Simulation summary

When free holes in palladium phosphide sulfide in Pbcn, orthorhombic is calculated with r2SCAN+SOC (remark: The undoped crystal's own electrons and holes change the coefficient by 10 μV/K or more up to 10¹⁹ per cm³ at 900 K, and the second set's often at heavier doping and lower temperature too. Those values, of which some even have their sign reversed, hang on the gap, and on giving electrons and holes the same relaxation time. r2SCAN usually makes a gap too narrow. HSE06 gives these bands a gap of 1.80 eV), the Seebeck coefficient α for a doping density of 1e+19/cm³ at 900 K is 544 μV/K, the Seebeck coefficient α for a doping density of 1e+20/cm³ at 900 K is 394 μV/K and the Seebeck coefficient α for a doping density of 1e+21/cm³ at 900 K is 194 μV/K.
When electrons in ScNiP in Pnma is calculated with r2SCAN+SOC (remark: The undoped crystal's own electrons and holes change the coefficient by 10 μV/K or more up to 10²⁰ per cm³ at 300 K, up to 10²¹ at 600 K and up to 10²¹ at 900 K, and the second set's often at heavier doping and lower temperature too. Those values hang on the overlap, and on giving electrons and holes the same relaxation time. r2SCAN can close a real gap. HSE06 gives these bands no gap), the Seebeck coefficient α for a doping density of 1e+18/cm³ at 900 K is -40 μV/K, the Seebeck coefficient α for a doping density of 1e+19/cm³ at 900 K is -41 μV/K, the Seebeck coefficient α for a doping density of 1e+20/cm³ at 900 K is -54 μV/K and the Seebeck coefficient α for a doping density of 1e+21/cm³ at 900 K is -108 μV/K.
When conduction electrons in Ca₂InN in Cmcm, orthorhombic is calculated with HSE06+SOC, the Seebeck coefficient α for a doping density of 1e+18/cm³ at 900 K is 17 μV/K, the Seebeck coefficient α for a doping density of 1e+19/cm³ at 900 K is 17 μV/K, the Seebeck coefficient α for a doping density of 1e+20/cm³ at 900 K is 16 μV/K and the Seebeck coefficient α for a doping density of 1e+21/cm³ at 900 K is -1 μV/K.
We ran r2SCAN+SOC on free holes in K₂ZnCr₄O₁₄·2H₂O in P1̄, triclinic (remark: The holes are so heavy that they may hop rather than move in bands, which the calculation assumes) and found that its Seebeck coefficient α for a doping density of 1e+18/cm³ at 900 K is 842 μV/K, its Seebeck coefficient α for a doping density of 1e+19/cm³ at 900 K is 643 μV/K, its Seebeck coefficient α for a doping density of 1e+20/cm³ at 900 K is 445 μV/K and its Seebeck coefficient α for a doping density of 1e+21/cm³ at 900 K is 246 μV/K.
When holes in Sr3ZnTa2O9 in P-3m1 is calculated with r2SCAN+SOC, the Seebeck coefficient α for a doping density of 1e+18/cm³ at 900 K is 846 μV/K, the Seebeck coefficient α for a doping density of 1e+19/cm³ at 900 K is 647 μV/K, the Seebeck coefficient α for a doping density of 1e+20/cm³ at 900 K is 449 μV/K and the Seebeck coefficient α for a doping density of 1e+21/cm³ at 900 K is 254 μV/K.
When free holes in LiBaAs in P6̄m2, hexagonal is calculated with r2SCAN+SOC (remark: The undoped crystal's own electrons and holes change the coefficient by 10 μV/K or more up to 10¹⁸ per cm³ at 900 K, and the second set's often at heavier doping and lower temperature too. Those values hang on the gap, and on giving electrons and holes the same relaxation time. r2SCAN usually makes a gap too narrow. HSE06 gives these bands a gap of 1.20 eV), the Seebeck coefficient α for a doping density of 1e+18/cm³ at 900 K is 590 μV/K, the Seebeck coefficient α for a doping density of 1e+19/cm³ at 900 K is 437 μV/K, the Seebeck coefficient α for a doping density of 1e+20/cm³ at 900 K is 253 μV/K and the Seebeck coefficient α for a doping density of 1e+21/cm³ at 900 K is 122 μV/K.
We ran r2SCAN+SOC on conduction electrons in La₂Ti₃O₉ in P1̄, triclinic and found that its Seebeck coefficient α for a doping density of 1e+18/cm³ at 900 K is -734 μV/K, its Seebeck coefficient α for a doping density of 1e+19/cm³ at 900 K is -536 μV/K, its Seebeck coefficient α for a doping density of 1e+20/cm³ at 900 K is -336 μV/K and its Seebeck coefficient α for a doping density of 1e+21/cm³ at 900 K is -130 μV/K.
When free holes in Na₂Sb₂(C₂O₄)F₆ in C2/c, monoclinic is calculated with r2SCAN+SOC, the Seebeck coefficient α for a doping density of 1e+18/cm³ at 900 K is 782 μV/K, the Seebeck coefficient α for a doping density of 1e+19/cm³ at 900 K is 584 μV/K, the Seebeck coefficient α for a doping density of 1e+20/cm³ at 900 K is 386 μV/K and the Seebeck coefficient α for a doping density of 1e+21/cm³ at 900 K is 191 μV/K.
We ran HSE06+SOC on free holes in Sr₃BiAs in Pmmn, orthorhombic and found that its Seebeck coefficient α for a doping density of 1e+18/cm³ at 900 K is 432 μV/K, its Seebeck coefficient α for a doping density of 1e+19/cm³ at 900 K is 427 μV/K, its Seebeck coefficient α for a doping density of 1e+20/cm³ at 900 K is 240 μV/K and its Seebeck coefficient α for a doping density of 1e+21/cm³ at 900 K is 110 μV/K.
We ran r2SCAN+SOC on free holes in Ag₂CdO₄ in I4₁/a, tetragonal (remark: The undoped crystal's own electrons and holes change the coefficient by 10 μV/K or more up to 10¹⁹ per cm³ at 900 K, and the second set's often at heavier doping and lower temperature too. Those values, of which some even have their sign reversed, hang on the gap, and on giving electrons and holes the same relaxation time. r2SCAN usually makes a gap too narrow. HSE06 gives these bands a gap of 2.15 eV; The holes are so heavy that they may hop rather than move in bands, which the calculation assumes) and found that its Seebeck coefficient α for a doping density of 1e+18/cm³ at 900 K is -198 μV/K, its Seebeck coefficient α for a doping density of 1e+19/cm³ at 900 K is 582 μV/K, its Seebeck coefficient α for a doping density of 1e+20/cm³ at 900 K is 494 μV/K and its Seebeck coefficient α for a doping density of 1e+21/cm³ at 900 K is 297 μV/K.
When free holes in Ba₄Bi₂O in P2₁/m, monoclinic is calculated with r2SCAN+SOC (remark: The undoped crystal's own electrons and holes change the coefficient by 10 μV/K or more up to 10¹⁸ per cm³ at 600 K and up to 10¹⁹ at 900 K, and the second set's often at heavier doping and lower temperature too. Those values hang on the gap, and on giving electrons and holes the same relaxation time. r2SCAN usually makes a gap too narrow. HSE06 gives these bands a gap of 0.61 eV), the Seebeck coefficient α for a doping density of 1e+18/cm³ at 900 K is 38 μV/K, the Seebeck coefficient α for a doping density of 1e+19/cm³ at 900 K is 366 μV/K, the Seebeck coefficient α for a doping density of 1e+20/cm³ at 900 K is 222 μV/K and the Seebeck coefficient α for a doping density of 1e+21/cm³ at 900 K is 62 μV/K.
When holes in BaSr4O5 in C2/m is calculated with r2SCAN+SOC, the Seebeck coefficient α for a doping density of 1e+18/cm³ at 900 K is 875 μV/K, the Seebeck coefficient α for a doping density of 1e+19/cm³ at 900 K is 676 μV/K, the Seebeck coefficient α for a doping density of 1e+20/cm³ at 900 K is 478 μV/K and the Seebeck coefficient α for a doping density of 1e+21/cm³ at 900 K is 283 μV/K.
When conduction electrons in Cs₂Hg₃Sn₂S₈ in P1̄, triclinic is calculated with r2SCAN+SOC, the Seebeck coefficient α for a doping density of 1e+18/cm³ at 900 K is -511 μV/K, the Seebeck coefficient α for a doping density of 1e+19/cm³ at 900 K is -316 μV/K and the Seebeck coefficient α for a doping density of 1e+20/cm³ at 900 K is -143 μV/K.
When conduction electrons in ordered Cd₀.₂₅Zn₀.₇₅Te in P4̄3m, cubic is calculated with r2SCAN+SOC, the Seebeck coefficient α for a doping density of 1e+18/cm³ at 900 K is -372 μV/K, the Seebeck coefficient α for a doping density of 1e+19/cm³ at 900 K is -192 μV/K and the Seebeck coefficient α for a doping density of 1e+20/cm³ at 900 K is -110 μV/K.
When free holes in La₂Bi₄O₉ in C2, monoclinic is calculated with HSE06+SOC, the Seebeck coefficient α for a doping density of 1e+18/cm³ at 900 K is 714 μV/K, the Seebeck coefficient α for a doping density of 1e+19/cm³ at 900 K is 515 μV/K, the Seebeck coefficient α for a doping density of 1e+20/cm³ at 900 K is 316 μV/K and the Seebeck coefficient α for a doping density of 1e+21/cm³ at 900 K is 110 μV/K.
We ran r2SCAN+SOC on holes in Ba2B10O17 in P-1 (remark: The holes are so heavy that they may hop rather than move in bands, which the calculation assumes) and found that its Seebeck coefficient α for a doping density of 1e+18/cm³ at 900 K is 786 μV/K, its Seebeck coefficient α for a doping density of 1e+19/cm³ at 900 K is 588 μV/K, its Seebeck coefficient α for a doping density of 1e+20/cm³ at 900 K is 389 μV/K and its Seebeck coefficient α for a doping density of 1e+21/cm³ at 900 K is 190 μV/K.
We ran r2SCAN+SOC on conduction electrons in CaGaSn in P6₃/mmc, hexagonal (remark: The undoped crystal's own electrons and holes change the coefficient by 10 μV/K or more up to 10²¹ per cm³ at 300 K, up to 10²¹ at 600 K and up to 10²¹ at 900 K, and the second set's often at heavier doping and lower temperature too. Those values hang on the overlap, and on giving electrons and holes the same relaxation time. r2SCAN can close a real gap. HSE06 gives these bands no gap) and found that its Seebeck coefficient α for a doping density of 1e+18/cm³ at 900 K is -36 μV/K, its Seebeck coefficient α for a doping density of 1e+19/cm³ at 900 K is -37 μV/K, its Seebeck coefficient α for a doping density of 1e+20/cm³ at 900 K is -40 μV/K and its Seebeck coefficient α for a doping density of 1e+21/cm³ at 900 K is -55 μV/K.
We ran HSE06+SOC on electrons in Na3AlH6 in P21/c and found that its Seebeck coefficient α for a doping density of 1e+18/cm³ at 900 K is -532 μV/K, its Seebeck coefficient α for a doping density of 1e+19/cm³ at 900 K is -335 μV/K and its Seebeck coefficient α for a doping density of 1e+20/cm³ at 900 K is -158 μV/K.
We ran r2SCAN+SOC on conduction electrons in indium(II) telluride in R3̄m, rhombohedral (remark: The undoped crystal's own electrons and holes change the coefficient by 10 μV/K or more up to 10¹⁸ per cm³ at 600 K and up to 10¹⁹ at 900 K, and the second set's often at heavier doping and lower temperature too. Those values hang on the gap, and on giving electrons and holes the same relaxation time. r2SCAN usually makes a gap too narrow. HSE06 gives these bands a gap of 0.84 eV) and found that its Seebeck coefficient α for a doping density of 1e+18/cm³ at 900 K is -197 μV/K, its Seebeck coefficient α for a doping density of 1e+19/cm³ at 900 K is -363 μV/K, its Seebeck coefficient α for a doping density of 1e+20/cm³ at 900 K is -195 μV/K and its Seebeck coefficient α for a doping density of 1e+21/cm³ at 900 K is -63 μV/K.
We ran r2SCAN+SOC on free holes in lanthanum oxide nitrate in Pcca, orthorhombic and found that its Seebeck coefficient α for a doping density of 1e+18/cm³ at 900 K is 819 μV/K, its Seebeck coefficient α for a doping density of 1e+19/cm³ at 900 K is 621 μV/K, its Seebeck coefficient α for a doping density of 1e+20/cm³ at 900 K is 423 μV/K and its Seebeck coefficient α for a doping density of 1e+21/cm³ at 900 K is 228 μV/K.
We ran HSE06+SOC on conduction electrons in rhombohedral perovskite lanthanum aluminium oxide and found that its Seebeck coefficient α for a doping density of 1e+18/cm³ at 900 K is -624 μV/K, its Seebeck coefficient α for a doping density of 1e+19/cm³ at 900 K is -426 μV/K, its Seebeck coefficient α for a doping density of 1e+20/cm³ at 900 K is -234 μV/K and its Seebeck coefficient α for a doping density of 1e+21/cm³ at 900 K is -79 μV/K.
When free holes in NH₄BAsO₄F in Cc, monoclinic is calculated with HSE06+SOC (remark: The holes are so heavy that they may hop rather than move in bands, which the calculation assumes), the Seebeck coefficient α for a doping density of 1e+18/cm³ at 900 K is 902 μV/K, the Seebeck coefficient α for a doping density of 1e+19/cm³ at 900 K is 704 μV/K, the Seebeck coefficient α for a doping density of 1e+20/cm³ at 900 K is 505 μV/K and the Seebeck coefficient α for a doping density of 1e+21/cm³ at 900 K is 308 μV/K.
When conduction electrons in Hf₂TiNi₄Sb₄ in I4̄2m, tetragonal is calculated with r2SCAN+SOC (remark: The undoped crystal's own electrons and holes change the coefficient by 10 μV/K or more up to 10¹⁸ per cm³ at 600 K and up to 10¹⁹ at 900 K, and the second set's often at heavier doping and lower temperature too. Those values hang on the gap, and on giving electrons and holes the same relaxation time. HSE06 gives these bands a gap of 0.73 eV), the Seebeck coefficient α for a doping density of 1e+18/cm³ at 900 K is -65 μV/K, the Seebeck coefficient α for a doping density of 1e+19/cm³ at 900 K is -314 μV/K, the Seebeck coefficient α for a doping density of 1e+20/cm³ at 900 K is -348 μV/K and the Seebeck coefficient α for a doping density of 1e+21/cm³ at 900 K is -168 μV/K.
We ran HSE06+SOC on conduction electrons in La₂AgCuO₂S₂ in P4̄m2, tetragonal and found that its Seebeck coefficient α for a doping density of 1e+18/cm³ at 900 K is -520 μV/K, its Seebeck coefficient α for a doping density of 1e+19/cm³ at 900 K is -324 μV/K and its Seebeck coefficient α for a doping density of 1e+20/cm³ at 900 K is -147 μV/K.
When conduction electrons in Ca₂BN₂H in Pnma, orthorhombic is calculated with r2SCAN+SOC, the Seebeck coefficient α for a doping density of 1e+18/cm³ at 900 K is -738 μV/K, the Seebeck coefficient α for a doping density of 1e+19/cm³ at 900 K is -539 μV/K, the Seebeck coefficient α for a doping density of 1e+20/cm³ at 900 K is -342 μV/K and the Seebeck coefficient α for a doping density of 1e+21/cm³ at 900 K is -158 μV/K.
When free holes in Cs(NH₃)NH₂ in Pnma, orthorhombic is calculated with HSE06+SOC (remark: The holes are so heavy that they may hop rather than move in bands, which the calculation assumes), the Seebeck coefficient α for a doping density of 1e+18/cm³ at 900 K is 815 μV/K, the Seebeck coefficient α for a doping density of 1e+19/cm³ at 900 K is 617 μV/K, the Seebeck coefficient α for a doping density of 1e+20/cm³ at 900 K is 418 μV/K and the Seebeck coefficient α for a doping density of 1e+21/cm³ at 900 K is 214 μV/K.
When conduction electrons in aragonite-type praseodymium orthoborate is calculated with HSE06 hybrid DFT, the Seebeck coefficient α for a doping density of 1e+18/cm³ at 900 K is -773 μV/K, the Seebeck coefficient α for a doping density of 1e+19/cm³ at 900 K is -575 μV/K, the Seebeck coefficient α for a doping density of 1e+20/cm³ at 900 K is -377 μV/K and the Seebeck coefficient α for a doping density of 1e+21/cm³ at 900 K is -183 μV/K.
When free holes in ScInSe₃ in Cmc2₁, orthorhombic is calculated with HSE06+SOC, the Seebeck coefficient α for a doping density of 1e+18/cm³ at 900 K is 614 μV/K, the Seebeck coefficient α for a doping density of 1e+19/cm³ at 900 K is 421 μV/K, the Seebeck coefficient α for a doping density of 1e+20/cm³ at 900 K is 233 μV/K and the Seebeck coefficient α for a doping density of 1e+21/cm³ at 900 K is 94 μV/K.
When electrons in CaCuP in P63/mmc is calculated with HSE06+SOC, the Seebeck coefficient α for a doping density of 1e+18/cm³ at 900 K is 111 μV/K, the Seebeck coefficient α for a doping density of 1e+19/cm³ at 900 K is -16 μV/K, the Seebeck coefficient α for a doping density of 1e+20/cm³ at 900 K is -339 μV/K and the Seebeck coefficient α for a doping density of 1e+21/cm³ at 900 K is -184 μV/K.
We ran HSE06+SOC on free holes in caesium guanidinate in Pnma, orthorhombic and found that its Seebeck coefficient α for a doping density of 1e+18/cm³ at 900 K is 768 μV/K, its Seebeck coefficient α for a doping density of 1e+19/cm³ at 900 K is 570 μV/K, its Seebeck coefficient α for a doping density of 1e+20/cm³ at 900 K is 371 μV/K and its Seebeck coefficient α for a doping density of 1e+21/cm³ at 900 K is 176 μV/K.
We ran r2SCAN+SOC on conduction electrons in OsSbSe in P2₁/c, monoclinic (remark: The undoped crystal's own electrons and holes change the coefficient by 10 μV/K or more up to 10¹⁸ per cm³ at 900 K, and the second set's often at heavier doping and lower temperature too. Those values hang on the gap, and on giving electrons and holes the same relaxation time. r2SCAN usually makes a gap too narrow. HSE06 gives these bands a gap of 1.63 eV) and found that its Seebeck coefficient α for a doping density of 1e+18/cm³ at 900 K is -390 μV/K, its Seebeck coefficient α for a doping density of 1e+19/cm³ at 900 K is -605 μV/K, its Seebeck coefficient α for a doping density of 1e+20/cm³ at 900 K is -416 μV/K and its Seebeck coefficient α for a doping density of 1e+21/cm³ at 900 K is -219 μV/K.
We ran r2SCAN+SOC on holes in HgCd2O3 in Imm2 (remark: The undoped crystal's own electrons and holes change the coefficient by 10 μV/K or more up to 10²⁰ per cm³ at 300 K, up to 10²⁰ at 600 K and up to 10²¹ at 900 K, and the second set's often at heavier doping and lower temperature too. Those values, of which some even have their sign reversed, hang on the gap, and on giving electrons and holes the same relaxation time. r2SCAN usually makes a gap too narrow. HSE06 gives these bands a gap of 0.29 eV) and found that its Seebeck coefficient α for a doping density of 1e+18/cm³ at 900 K is -53 μV/K, its Seebeck coefficient α for a doping density of 1e+19/cm³ at 900 K is -47 μV/K, its Seebeck coefficient α for a doping density of 1e+20/cm³ at 900 K is 16 μV/K and its Seebeck coefficient α for a doping density of 1e+21/cm³ at 900 K is 190 μV/K.